DFT results

monoclinic Na2Ni2MnO6 [C2/m, no. 12] by r2SCAN+U => net magnetic moment 0.0 μB per atom